When CaZrN2 (#166) is calculated with HSE06 hybrid DFT, the computed electronic band gap is 1.4 eV.